Calculated properties

Task: estimate the r²SCAN result for Pb2(C2O4)Cl2 (space group C2/m).
Answer: elastic constant (C46) 0.3 GPa

Task: estimate the r²SCAN result for the yttrium indium boride Y2InB2 (space group Cmmm).
Answer: elastic constant (C44) 64.6 GPa, elastic constant (C55) 64.0 GPa and elastic constant (C66) 67.6 GPa

Q: What does r²SCAN give for the Co-Ni-Ir compound Co3Ni2Ir3 (space group C2/m)?
A: The elastic constant (C11) is 428 GPa, the elastic constant (C12) is 125 GPa, the elastic constant (C13) is 110 GPa, the elastic constant (C22) is 402 GPa, the elastic constant (C23) is 140 GPa and the elastic constant (C33) is 406 GPa.

Q: What does r²SCAN+rVV10 give for Cs2Li2TiS4 (space group P42/mcm)?
A: The elastic constant (C11) is 51.0 GPa, the elastic constant (C12) is 9.1 GPa, the elastic constant (C13) is 14.5 GPa, the elastic constant (C33) is 35.6 GPa, the elastic constant (C44) is 13.5 GPa and the elastic constant (C66) is 13.9 GPa.

Q: What does r²SCAN give for Y3Ag4Al4 (space group Immm)?
A: The elastic constant (C11) is 90.3 GPa, the elastic constant (C12) is 57.4 GPa, the elastic constant (C13) is 65.4 GPa, the elastic constant (C22) is 164 GPa, the elastic constant (C23) is 49.5 GPa and the elastic constant (C33) is 161 GPa.

Task: estimate the r²SCAN result for the europium palladium germanide EuPdGe (space group P2_1/c).
Answer: elastic constant (C46) 1.6 GPa

Q: What does r²SCAN give for CaBiGaB2O7 (space group Cmm2)?
A: The elastic constant (C44) is 72.4 GPa, the elastic constant (C55) is 68.7 GPa and the elastic constant (C66) is 67.1 GPa.

Task: estimate the r²SCAN result for Sc12C5O (space group C2/m).
Answer: elastic constant (C46) -11.9 GPa